DFT results

Compound  Space group  System  Method  Result  lab value
Ca₅Mg₄ intermetallic  I4/mmm  -  r²SCAN  unscreened Drude plasma frequency ħω_p 3.40 eV; unscreened plasma energy (minimum over polarisation directions) 3.25 eV; ħω of the lowest plasmon 9.51 eV; LSPR quality factor −ε′/ε″ (λ = 633 nm) 1.4; solar-weighted absorptance of an optically thick sample 26 %; T_lum (film thickness 10 nm) 45 %  -
La2Mn3Ni4Ga3  P6/mmm  (10-11) surface  r²SCAN  specific surface energy 1.35 J m⁻²  -
VO₂ (vanadium(IV) oxide)  C2/m  -  r2SCAN+U shifted to the HSE06 gap  calculated blueshift of the absorption onset from the bandgap 0.00 eV; threshold energy for direct absorption of 10 per micrometer 2.68 eV; coefficient of direct absorption for 589 nm light 4.6 per μm; ideal PCE at 0.5 μm absorber thickness (direct transitions only) 24.4 %  -
L12 MnNi₃  -  substitutional Ge impurity at the Ni site (Ge_{Ni}), 1 out of 24  GGA-PBEsol  substitutional energy -0.97 eV  -
BaIn₂Se₄ (barium indium selenide)  Fddd  (011) surface plane, Se termination above 3 Se, from the bulk band edges  HSE  conduction band minimum below the vacuum level 3.74 eV  -
La₆Mg₂₃C (lanthanum magnesium carbide)  Fm-3m  (110) surface plane, half a plane of Mg termination above 2 La and, on the other side, half a plane of Mg termination above La₂Mg₁₁C  r²SCAN  averaged surface energy E_surf 0.89 J m⁻²; tensile surface stress averaged over both faces and all in-plane directions 0.5 N/m  -
Ca₂Ru₂Si₂C  C2/m  -  r²SCAN  distance between the nearest ruthenium and carbon atoms 1.86 angstrom; distance between the nearest ruthenium and silicon atoms 2.39 angstrom; distance between the nearest calcium and carbon atoms 2.68 angstrom  -
AgGaTe₂ (silver gallium ditelluride)  I-42d  +3.6% shear deformation between [100] and [001]  DD-RSH-CAM  calculated bandgap 1.29 eV  unstrained AgGaTe2 (chalcopyrite, I-42d): band gap = 1.32 eV (298 K, direct)
La₂OS₂  Ibam  -  r2SCAN+D3(BJ)-ATM  mean atomic volume 22.3 Å³ per atom  -
Sr₂SiS₈O₂₈  P2₁/c  -  HSE  calculated smallest direct gap 7.20 eV; calculated E_gap with SO coupling 7.20 eV  -
Fr₃Sb₂Br₉  P-3m1  -  r2SCAN+rVV10  energy above the convex hull 0.0 meV per atom; calculated density 5.18 g/cm^3; E_form (SOC) -1.324 eV/atom  -
Ho₅Tl₂Sb₂ (holmium thallium antimonide)  Cmce  (100) surface plane  GGA-PBEsol  specific surface energy 0.84 J m⁻²  -